First-principles data

Within r2SCAN+rVV10, SrSn2Te3 in Immm is found to have a ΔE_hull of 41 meV per atom, a cohesive energy per atom of 3.56 eV per atom, a theoretical density of 5.80 g cm⁻³ and a ΔH_f (incl. SOC) of -0.816 eV per atom.

the cesium cobalt bromide Cs2CoBr4 in P21/m was studied in r2SCAN+U+rVV10, where its ΔE_hull equals 6 meV per atom and its theoretical density equals 4.13 g cm⁻³.

In2CrNpO8 in Cmmm was studied in r²SCAN, where its ΔE_hull equals 50 meV per atom, its cohesive energy per atom equals 5.21 eV per atom, its theoretical density equals 7.26 g cm⁻³ and its ΔH_f (incl. SOC) equals -2.282 eV per atom.

Within r²SCAN, intermetallic TaFeRuGa in F-43m is found to have a ΔE_hull of 66 meV per atom, a cohesive energy per atom of 5.80 eV per atom, a theoretical density of 12.38 g cm⁻³ and a ΔH_f (incl. SOC) of -0.368 eV per atom.

Ba2ScO3F in I4mm was studied in r²SCAN, where its ΔE_hull equals 0.0 meV per atom, its cohesive energy per atom equals 6.05 eV per atom and its theoretical density equals 5.52 g cm⁻³.

Within r2SCAN+rVV10, Cu2CdSnTe4 in I-42m is found to have a ΔE_hull of 12 meV per atom, a cohesive energy per atom of 3.13 eV per atom, a theoretical density of 6.07 g cm⁻³ and a ΔH_f (incl. SOC) of -0.236 eV per atom. As measured, it has a density of 6.127 g/cm³ (stannite, 300 K, X-ray).

Within r²SCAN, Cs2NaTiOF5 in I4mm is found to have a ΔE_hull of 0.0 meV per atom, a cohesive energy per atom of 4.72 eV per atom and a theoretical density of 4.43 g cm⁻³.

Within r²SCAN, MgBe2N2 in P-3m1 is found to have a ΔE_hull of 0.0 meV per atom, a cohesive energy per atom of 4.99 eV per atom and a theoretical density of 3.09 g cm⁻³.

Within r²SCAN, the sodium strontium iridium oxide NaSr2IrO6 in P21/c is found to have a ΔE_hull of 0.0 meV per atom, a cohesive energy per atom of 4.84 eV per atom, a theoretical density of 6.02 g cm⁻³ and a ΔH_f (incl. SOC) of -1.965 eV per atom.

Within r²SCAN, the praseodymium samarium nitride Pr2SmN3 in P-3m1 (remark: 4f levels left out) is found to have a ΔE_hull of 7 meV per atom and a theoretical density of 7.63 g cm⁻³.

SmPoCl in P4/nmm was studied in r2SCAN+rVV10 (remark: 4f levels left out), where its ΔE_hull equals 0.0 meV per atom, its theoretical density equals 7.98 g cm⁻³ and its ΔH_f (incl. SOC) equals -1.941 eV per atom.

C4H4N6O4 in P21/c was studied in r2SCAN+rVV10, where its ΔE_hull equals 463 meV per atom, its cohesive energy per atom equals 4.64 eV per atom and its theoretical density equals 1.93 g cm⁻³.

C18H10O4 in P-1 was studied in r2SCAN+rVV10, where its ΔE_hull equals 237 meV per atom, its cohesive energy per atom equals 5.61 eV per atom and its theoretical density equals 1.56 g cm⁻³.

Within r2SCAN+U, Ce4CI2BrCl2 in C2/m (remark: One compound that might be among its lowest competing phases, Ce10C4I15 (structure by analogy, space group P-1, with 29 atoms in its primitive cell), went uncalculated, so the energy above the hull may be too low) is found to have a ΔE_hull of 4 meV per atom.

Within r²SCAN, RbLu2CuSe3S in Cmcm is found to have a ΔE_hull of 2 meV per atom, a cohesive energy per atom of 4.69 eV per atom and a theoretical density of 6.51 g cm⁻³.

CuScSnS3 in Cmcm was studied in r²SCAN, where its ΔE_hull equals 55 meV per atom, its cohesive energy per atom equals 4.44 eV per atom, its theoretical density equals 4.60 g cm⁻³ and its ΔH_f (incl. SOC) equals -1.098 eV per atom.

the rubidium magnesium indium arsenide RbMgInAs2 in C2/m was studied in r2SCAN+rVV10, where its ΔE_hull equals 12 meV per atom, its cohesive energy per atom equals 2.92 eV per atom and its theoretical density equals 4.08 g cm⁻³.

the barium strontium ruthenium oxide Ba3SrRu2O9 in C2/c was studied in r²SCAN, where its ΔE_hull equals 0.0 meV per atom, its cohesive energy per atom equals 5.39 eV per atom and its theoretical density equals 6.02 g cm⁻³.

Within r²SCAN, Bi3CuS5 in C2/m is found to have a ΔE_hull of 40 meV per atom, a cohesive energy per atom of 3.19 eV per atom, a theoretical density of 6.47 g cm⁻³ and a ΔH_f (incl. SOC) of -0.258 eV per atom.

Eu4CmO(BO3)3 in Cm was studied in r²SCAN, where its ΔE_hull equals 22 meV per atom, its cohesive energy per atom equals 6.39 eV per atom, its theoretical density equals 6.84 g cm⁻³, its total magnetic moment equals 21 μB per formula unit and its ΔH_f (incl. SOC) equals -3.075 eV per atom.

C26H32N2O8 in P-1 was studied in r2SCAN+rVV10, where its ΔE_hull equals 170 meV per atom, its cohesive energy per atom equals 4.82 eV per atom and its theoretical density equals 1.45 g cm⁻³.

Ra2P2S6 in P21/c was studied in r2SCAN+rVV10, where its ΔE_hull equals 0.0 meV per atom, its cohesive energy per atom equals 4.26 eV per atom, its theoretical density equals 4.46 g cm⁻³ and its ΔH_f (incl. SOC) equals -1.370 eV per atom.

the rubidium protactinium sulfide Rb3PaS4 in Cmmm was studied in r2SCAN+rVV10, where its ΔE_hull equals 43 meV per atom, its cohesive energy per atom equals 4.38 eV per atom, its theoretical density equals 4.10 g cm⁻³ and its ΔH_f (incl. SOC) equals -1.683 eV per atom.

Within r²SCAN, the francium lithium hydride FrLi2H3 in Cmcm is found to have a ΔE_hull of 31 meV per atom, a theoretical density of 3.49 g cm⁻³ and a ΔH_f (incl. SOC) of -0.345 eV per atom.

Within r²SCAN, LiScSi2O6 clinopyroxene in P21/c is found to have a ΔE_hull of 0.0 meV per atom, a cohesive energy per atom of 6.37 eV per atom and a theoretical density of 3.08 g cm⁻³.

K2BaAm2O7 in I4/mmm was studied in r²SCAN, where its ΔE_hull equals 0.0 meV per atom, its cohesive energy per atom equals 4.90 eV per atom, its theoretical density equals 6.64 g cm⁻³ and its ΔH_f (incl. SOC) equals -2.652 eV per atom.

NH4Li2Be2F7 in Pnma was studied in r²SCAN, where its ΔE_hull equals 0.0 meV per atom, its cohesive energy per atom equals 4.42 eV per atom and its theoretical density equals 2.08 g cm⁻³.

the thallium neodymium promethium selenide Tl3Nd2PmSe6 in C2/m was studied in r2SCAN+rVV10 (remark: 4f levels left out), where its ΔE_hull equals 0.0 meV per atom, its theoretical density equals 6.96 g cm⁻³ and its ΔH_f (incl. SOC) equals -1.554 eV per atom.

the rubidium aluminum chloride Rb3AlCl6 in P21/c was studied in r2SCAN+rVV10, where its ΔE_hull equals 26 meV per atom, its cohesive energy per atom equals 3.56 eV per atom and its theoretical density equals 2.78 g cm⁻³.

C16H28Cl6MnN4 in P-1 was studied in r2SCAN+rVV10, where its ΔE_hull equals 107 meV per atom, its cohesive energy per atom equals 4.35 eV per atom and its theoretical density equals 1.62 g cm⁻³.

Within r²SCAN, K3Eu(BO3)2 in Pnnm is found to have a ΔE_hull of 0.0 meV per atom, a cohesive energy per atom of 5.38 eV per atom and a theoretical density of 3.53 g cm⁻³.

CuSnTeO6 in C2/c was studied in r²SCAN, where its ΔE_hull equals 82 meV per atom, its cohesive energy per atom equals 4.10 eV per atom, its theoretical density equals 6.34 g cm⁻³ and its ΔH_f (incl. SOC) equals -1.145 eV per atom.